* orthorhombic CuCr2PuO8 (space group Cmmm): r²SCAN+U Cu magnetic moment -0.85 μ_B, Cr magnetic moment 1.97 μ_B, Pu magnetic moment 2.38 μ_B
* rhombohedral Tl3Ce3NpS8 (space group R-3m): r²SCAN+rVV10 Np magnetic moment 2.98 μ_B
* (10-10)-oriented hexagonal LaPd5 surface (space group P6/mmm): DFT-r2SCAN γ_surf 1.46 J/m^2
* Hf8Rh2O (space group C2/m): DFT-r2SCAN reflectance (λ = 450 nm) 49 %, reflectance (λ = 550 nm) 54 %, reflectance (λ = 633 nm) 55 %, reflectance (λ = 650 nm) 56 %
* tetragonal ScMgRu4Ga2 (space group P4/mmm): DFT-r2SCAN T_ord (mean field) 207 K, Weiss temperature θ_W 207 K, bandwidth of the spin-wave dispersion 410 meV
* cubic SrCu4F12 (space group Im-3): DFT-r2SCAN ħω_p (intraband, unscreened) 2.07 eV, lowest volume plasmon energy E_p 2.52 eV, interband threshold energy E_ib 1.76 eV, width of the transparent region above the plasmon frequency 8.83 eV, solar energy absorption of an opaque layer 66 %, daylight transmittance of a 10 nm film 71 %
* La3Rh2IrSn3 (space group P-62m): DFT-r2SCAN volume-normalized absorption cross section of a small nanosphere in water (400–700 nm) 12 μm²/μm³, volume-normalized absorption cross section of a small nanosphere in water (700–1350 nm) 5.6 μm²/μm³
* orthorhombic CuCoIrS4 (space group Imma), 193Ir nuclear gamma resonance (NGR) spectrum: DFT-r2SCAN δ(Ir) relative to metallic Ir -0.28 mm/s
* half-Heusler TaCoSn: DFT-r2SCAN calculated lowest direct bandgap 1.75 eV
* orthorhombic Rb3TlO2 (space group Pmmn): r²SCAN+rVV10 modulus of rigidity 9.5 GPa, E-modulus 24.3 GPa, Poisson's ratio ν 0.28, crystallographic density D_x 5.06 g/cm³, bulk modulus B 17.8 GPa, universal anisotropy index (5G_V/G_R + K_V/K_R − 6) 0.42
* rock-salt RbF (space group Fm-3m): DFT-HSE06 calculated band gap E_g 7.64 eV; vs measured: band gap 10.3 eV (NaCl structure)
* monoclinic CaMgSn2Se4 (space group P2/m): r²SCAN+SOC valence-band spin-splitting energy 0.00 meV, α (VB spin splitting) 0.00 eV Å, magnitude of the conduction-band spin splitting 0.00 meV, linear spin-splitting coefficient of the conduction band 0.00 eV Å